Computed values

DFT-HSE06 run on Ca3Nb2O8 [Cmce] finished: total spin moment = 0.00 μB per formula unit
DFT (LDA) run on CoMnS3 [P21/m] (remark: another spin order may be lower) finished: total magnetic moment = 2.25 μB/formula unit
DFT-r2SCAN run on CaCoSi2 [P21/m] finished: net moment = 0.00 μB/formula unit
DFT-HSE06 run on Mn3N [P6322] (remark: not the ground state) finished: net magnetic moment = 12.03 μB/formula unit
r2SCAN+rVV10 run on InGeSe [R-3m] finished: total magnetic moment = 0.00 μB/formula unit
r2SCAN+rVV10 run on BaSrSn [P4/nmm] finished: total magnetic moment per formula unit = 0.00 μB
DFT-PBEsol run on MgZn2Te3O12 [P4/m] finished: magnetic moment = 0.00 μB/formula unit
DFT-r2SCAN run on Fe3Pt2PdNi6 [Pmm2] (remark: another spin order may be lower) finished: total magnetic moment = 15.29 μB per formula unit
optB88-vdW run on ReFe3N [Pm-3m] (remark: another spin order may be lower) finished: net moment = 4.71 μB per formula unit
DFT-r2SCAN run on BaLa2O4 [Fd-3m] finished: total magnetic moment per formula unit = 0.00 μB
r2SCAN+rVV10 run on NiPtPd4Au2 [I4/mmm] (remark: another spin order may be lower) finished: total magnetic moment = 2.62 μB/formula unit
DFT-r2SCAN run on TiCoNi2 [Amm2] finished: magnetic moment = 0.90 μB/formula unit
HSE12s run on VPd6Au2 [C2/m] (remark: another spin order may be lower) finished: net magnetic moment = 3.53 μB per formula unit
DFT-r2SCAN run on nickel(III) oxide [R-3] finished: total magnetic moment = 0.00 μB per formula unit
DFT-r2SCAN run on K2CeCuF8 [P-1] finished: net moment = 1.00 μB per formula unit
DFT-PBE run on Heusler MnNi2Sn finished: net magnetic moment per formula unit = 3.96 μB
DFT-r2SCAN run on CaCu2As2 [I4/mmm] finished: total magnetic moment = 0.00 μB per formula unit
DFT (LDA) run on VMoSe4 [P-6m2] finished: magnetic moment = 0.61 μB per formula unit
r2SCAN+U run on BaNi2Ge2O8 [P-1] finished: magnetic moment = 0.00 μB per formula unit
DFT-HSE06 run on Ag4BrCl3 [Pm-3m] finished: total spin moment per formula unit = 0.00 μB
r2SCAN+rVV10 run on Li3TiS3Br [Pmm2] finished: magnetic moment = 0.00 μB per formula unit
DFT-HSE06 run on TcNiPdSe6 [P312] (remark: another spin order may be lower) finished: total magnetic moment per formula unit = 2.48 μB
r2SCAN+rVV10 run on Sb2TeS2 [R3m] finished: total spin moment = 0.00 μB per formula unit
DFT-HSE06 run on CaVAs2O8 [C2/m] (remark: other calculations of this phase find no net moment) finished: magnetic moment per formula unit = 1.00 μB
DFT-r2SCAN run on Au2Ga3 [P63/mmc] finished: net moment per formula unit = 0.00 μB
DFT-r2SCAN run on Zr30In5Bi18O [P-31m] finished: total spin moment = 0.00 μB/formula unit
DFT-PBE run on CuMn2Cl6 [C2/m] finished: magnetic moment = 0.00 μB/formula unit
DFT-PBE run on K3SbSe4 [R3c] finished: total magnetic moment = 0.00 μB/formula unit
r2SCAN+rVV10 run on HgIn4Br5 [P4/m] finished: net magnetic moment = 0.00 μB per formula unit
r2SCAN+rVV10 run on Si3PCl [P21/m] finished: total magnetic moment = 0.00 μB/formula unit
r2SCAN+rVV10 run on Y2O2(O2) [P-3m1] finished: total spin moment = 0.00 μB per formula unit
DFT-r2SCAN run on VSe2I2 [C2/m] finished: magnetic moment per formula unit = 0.00 μB